- Zr2AlN (space group P63/mmc): r2SCAN unit-cell volume (Z = 2) 131.2 Å³
- CuNa5O2Te (space group #123): r2SCAN unit-cell volume 183.1 Å³, number of atoms in the cell 9